Simulation summary

[HISS] Pb4ZnSe2Te3 (R3m, No. 160): unit cell volume (hexagonal axes) = 937.1 Å³, number of atoms in the cell = 30
[PBEsol] zinc-blende scandium(III) nitride (F-43m, No. 216): unit cell volume = 113.4 Å³, number of atoms in the cell = 8
[PBEsol] Fe8Co4PbGe3 (P-43m): unit cell volume (Z = 1) = 188.0 Å³
[r²SCAN] rutile WO2 (P42/mnm): unit cell volume (Z = 2) = 66.56 Å³, volume per atom = 11.09 Å³
[PBEsol] BaAg4Sn (F-43m, No. 216): unit cell volume = 519.6 Å³, number of formula units Z = 4
[r2SCANh] Li4WO5 (I4, No. 79): unit cell volume = 175.4 Å³, number of atoms in the cell = 20
[PET-OMat-S (machine-learned potential)] thenardite (anhydrous sodium sulfate): unit cell volume = 735.3 Å³, number of atoms in the cell = 56, volume per atom = 13.13 Å³
[LDA] Sr3Nb2O8 (R-3m): unit cell volume (hexagonal axes, 39 atoms) = 573.3 Å³, volume per atom = 14.70 Å³